DFT results

formula	space group	theory	result
C17H14Cu2I2NP	P-1	r²SCAN+rVV10	elastic constant (C44) 7.2 GPa; elastic constant (C55) 3.6 GPa; elastic constant (C66) 4.7 GPa; elastic constant (C14) 0.0 GPa; elastic constant (C15) -0.5 GPa; elastic constant (C16) -0.2 GPa
Ag2AuZn5	I4/mmm	r²SCAN	elastic constant (C11) 152 GPa; elastic constant (C12) 74.9 GPa; elastic constant (C13) 109 GPa; elastic constant (C33) 117 GPa; elastic constant (C44) 58.6 GPa; elastic constant (C66) 33.7 GPa
B2 MnZn	Pm-3m	r²SCAN	elastic constant (C11) 99.1 GPa; elastic constant (C12) 91.4 GPa; elastic constant (C44) 107 GPa
ErZn2	Imma	r²SCAN	elastic constant (C11) 163 GPa; elastic constant (C12) 37.7 GPa; elastic constant (C13) 49.8 GPa; elastic constant (C22) 133 GPa; elastic constant (C23) 50.3 GPa; elastic constant (C33) 128 GPa
CuPd6V2	Fmmm	r²SCAN	elastic constant (C11) 226 GPa; elastic constant (C12) 154 GPa; elastic constant (C13) 148 GPa; elastic constant (C22) 233 GPa; elastic constant (C23) 147 GPa; elastic constant (C33) 239 GPa
Nd3O7Ta	C2221	r²SCAN	elastic constant (C44) 103 GPa; elastic constant (C55) 80.3 GPa; elastic constant (C66) 72.8 GPa
NiRu6V5	Immm	r²SCAN	elastic constant (C44) 120 GPa; elastic constant (C55) 65.5 GPa; elastic constant (C66) 118 GPa
Ag2La8Pt	C2/m	r²SCAN	elastic constant (C11) 58.7 GPa; elastic constant (C12) 27.5 GPa; elastic constant (C13) 30.1 GPa; elastic constant (C22) 55.8 GPa; elastic constant (C23) 34.5 GPa; elastic constant (C33) 55.0 GPa
CuNiSr2	R3m	r²SCAN+rVV10	elastic constant (C11) 65.2 GPa; elastic constant (C12) 25.5 GPa; elastic constant (C13) 10.9 GPa; elastic constant (C33) 38.6 GPa; elastic constant (C44) 5.5 GPa; elastic constant (C14) 2.2 GPa
GeN4SnZn2	Pmn21	r²SCAN	elastic constant (C44) 69.6 GPa; elastic constant (C55) 71.7 GPa; elastic constant (C66) 81.8 GPa
C11H12O5S	P-1	r²SCAN+rVV10	elastic constant (C24) -11.6 GPa; elastic constant (C25) 1.0 GPa; elastic constant (C26) -2.2 GPa; elastic constant (C34) -0.5 GPa; elastic constant (C35) -3.3 GPa; elastic constant (C36) 0.8 GPa
BeCdO2	Pna21	r²SCAN	elastic constant (C44) 71.4 GPa; elastic constant (C55) 48.2 GPa; elastic constant (C66) 74.7 GPa
In2(C2O4)(SeO3)2·4H2O	P-1	r²SCAN+rVV10	elastic constant (C11) 54.1 GPa; elastic constant (C12) 15.9 GPa; elastic constant (C13) 24.5 GPa; elastic constant (C22) 39.8 GPa; elastic constant (C23) 24.6 GPa; elastic constant (C33) 119 GPa
Ca3Cu4Ge4	Immm	r²SCAN	elastic constant (C44) 36.8 GPa; elastic constant (C55) 35.5 GPa; elastic constant (C66) 32.9 GPa
VFe14Ga	Cmmm	r²SCAN	elastic constant (C11) 216 GPa; elastic constant (C12) 148 GPa; elastic constant (C13) 126 GPa; elastic constant (C22) 285 GPa; elastic constant (C23) 64.8 GPa; elastic constant (C33) 314 GPa
Ca2RhVO6	P21/c	r²SCAN	elastic constant (C11) 291 GPa; elastic constant (C12) 170 GPa; elastic constant (C13) 119 GPa; elastic constant (C22) 297 GPa; elastic constant (C23) 122 GPa; elastic constant (C33) 355 GPa